| formula | space group | case | functional | remark | result |
|---|---|---|---|---|---|
| Cl4PdTl2 | P4/mmm, tetragonal | at 300 K | r2SCAN+rVV10 | - | heat-carrier mean free path (median) 8.7 nm; κ-weighted median phonon speed 1.2 km/s; median lifetime of heat-carrying phonons 6.6 ps |
| Ba3Sr | Cmcm | - | r2SCAN+SOC | - | near-Fermi-level density of states (DOS, window half-width ≈ 0.2 eV) 1.256 states/eV per atom |
| CaZn2 | P63/mmc | - | r²SCAN | - | computed bandgap energy 0.00 eV |
| CoCrGaO4 | P4_122, tetragonal | - | r2SCAN+U and HSE06 | signs depend on the cell's orientation | piezo coefficient d14 0.0 pC/N |